Calculated properties

Within r2SCANh, Al2GeTe [I-42d] is found to have a cell volume (Z = 4) of 425.6 Å³.